Calculations on fcc Cu with PBEsol yield a unit cell volume of 45.16 Å³, a number of atoms in the cell of 4 and a volume per atom of 11.29 Å³. With r2SCAN+rVV10, we obtain for Ta$_2$Mo$_2$Se$_5$Te$_3$ (P3m1) a volume of the unit cell (12 atoms) of 279.9 Å³. Calculations on Nb$_5$Sn (P2/m) with HSE06 yield a conventional cell volume (6 atoms) of 109.9 Å³ and a volume per atom of 18.31 Å³. With r2SCAN, we obtain for Ti$_2$NbPt (Ama2) a cell volume (16 atoms) of 260.7 Å³. Calculations on Sn$_2$BiNbO$_6$ (Pmm2) with PBEsol yield a unit cell volume of 162.9 Å³, a number of formula units Z of 1 and a volume per atom of 16.29 Å³. Calculations on SrHg$_2$P$_2$ (P$\bar{3}$m1) with r2SCAN yield a unit cell volume (5 atoms) of 121.8 Å³ and a volume per atom of 24.37 Å³. Calculations on Ag16Hg7PdGe8S32 (P1) with r2SCANh yield a conventional cell volume of 1464 Å³ and a number of formula units Z of 1. With r2SCAN, we obtain for InRuO$_4$ (Pbcn) a unit-cell volume of 278.6 Å³ and a number of atoms in the cell of 24. With LDA, we obtain for BaCaSb$_2$N$_2$ (P$\bar{4}$m2) a unit cell volume of 124.4 Å³ and a number of formula units Z of 1. Calculations on Pb$_2$TiSnO$_6$ (R3m) with PBE yield a volume of the unit cell (hexagonal axes, 30 atoms) of 405.5 Å³. Calculations on LaBiIn$_2$O$_6$ (P$\bar{3}$m1) with PBE+D3 yield a unit cell volume (Z = 1) of 156.6 Å³ and a volume per atom of 15.66 Å³. With r2SCAN, we obtain for Ca$_2$SnN$_2$ (C2/m) a conventional cell volume of 334.2 Å³ and a number of atoms in the cell of 20. Calculations on MnCo2Al (Fm-3m) with TPSS yield a cell volume of 180.0 Å³ and a number of formula units Z of 4. With HSE06, we obtain for SbAlO3 (R3m) a conventional cell volume (hexagonal axes) of 170.3 Å³, a number of formula units Z of 3 and a volume per atom of 11.35 Å³. Calculations on CrSn2 (I4/mmm) with optB88-vdW yield a cell volume V of 115.0 Å³ and a number of atoms in the cell of 6. With PBEsol, we obtain for Cu2ZnGeSe4 (Pmn21) a unit cell volume of 343.8 Å³ and a number of formula units Z of 2. With r2SCAN+rVV10, we obtain for AgCd$_2$GaSe$_2$S$_2$ (Cm) a cell volume (Z = 2) of 394.2 Å³. With r2SCAN+U, we obtain for La$_2$Cu$_2$O$_5$ (P$\bar{1}$) a conventional cell volume (Z = 3) of 349.9 Å³. Calculations on BaSrZr$_2$O$_6$ (Fm$\bar{3}$m) with PBE yield a unit cell volume of 593.8 Å³ and a number of atoms in the cell of 40. With r2SCAN+rVV10, we obtain for Ir$_3$TeIBr$_6$ (R3m) a unit cell volume (hexagonal axes, Z = 3) of 902.6 Å³. Calculations on Pb$_2$Sn$_2$S$_3$Te (Pmmm) with r2SCAN+rVV10 yield a cell volume V of 217.1 Å³ and a number of formula units Z of 1. Calculations on Zr$_2$TiAu (P4/mmm) with PET-OMat-S (machine-learned potential) yield a volume of the unit cell of 80.42 Å³ and a number of atoms in the cell of 4. Calculations on UGa$_2$ (P6/mmm) with PBE yield a unit-cell volume (Z = 1) of 62.40 Å³. With r2SCAN, we obtain for MgThN2 (Pmmn) a volume of the conventional unit cell of 126.9 Å³ and a number of atoms in the cell of 8.